1. MoPt2Rh2 (space group C2/m): r2SCAN meta-GGA formation energy relative to the convex hull 51 meV atom⁻¹, cohesive energy 5.80 eV/atom, DOS at the Fermi level 1.08 per eV per atom, γ_band 12.80 mJ/(mol K²), D_calc 15.73 g/cm³, formation enthalpy with spin-orbit coupling -0.222 eV/atom